CaYRu4Si4 [P4/mmm] / linear response in PBEsol / electron-phonon coupling λ 0.33
C14 LuMg2 [P63/mmc] / linear response in PBEsol / electron-phonon coupling λ 0.38
B2 ScCd [Pm-3m] / linear response in PBEsol / electron-phonon coupling λ 0.25
ordered Li2Ge0.5Si0.5 [R3m] / linear response in PBEsol / electron-phonon coupling λ 0.26
BaIrSi [P213] / linear response in PBEsol / electron-phonon coupling λ 0.98
SrYTl2 [Fm-3m] / linear response in PBEsol / electron-phonon coupling λ 0.51
ZrBeB [P63/mmc] / linear response in PBEsol / electron-phonon coupling λ 0.40
Nb4CuBe [P4/mcc] / linear response in r2SCAN / electron-phonon coupling λ 0.57
SbPo [Fm-3m] / linear response in PBEsol / electron-phonon coupling λ 0.77
CsCl-type LuPd [Pm-3m] / linear response in PBEsol / electron-phonon coupling λ 0.29
LiPd2CuH [P4/mmm] / linear response in PBEsol / electron-phonon coupling λ 0.33
NiAs-type aluminium arsenide [P63/mmc] / linear response in PBEsol / electron-phonon coupling λ 0.42
CuHgSe2 [P-4m2] / linear response in PBEsol / electron-phonon coupling λ 0.57
Ac2BiPo [P4/mmm] / linear response in PBEsol / electron-phonon coupling λ 0.28
scandium trialuminide (ScAl3) [I4/mmm] / linear response in r2SCAN / electron-phonon coupling λ 0.30
Ti3RhH4 [P4/mmm] / linear response in PBEsol / electron-phonon coupling λ 0.42
TaRu3B [Pm-3m] / linear response in PBEsol / electron-phonon coupling λ 0.20
1T-TiSe2 [P-3m1] / linear response in PBEsol / electron-phonon coupling λ 0.51
Ti3ON [R3m] / linear response in PBEsol / electron-phonon coupling λ 0.65
Zr5Pb3Se [P63/mcm] / linear response in r2SCAN / electron-phonon coupling λ 0.23
NaSrHg2Sn2 [P-6m2] / linear response in PBEsol / electron-phonon coupling λ 0.89
Sc2TlC [P63/mmc] / linear response in PBEsol / electron-phonon coupling λ 0.27
NaPdAg [Imma] / linear response in PBEsol / electron-phonon coupling λ 0.17
NaCl-type zirconium monoarsenide / linear response in PBEsol / electron-phonon coupling λ 0.79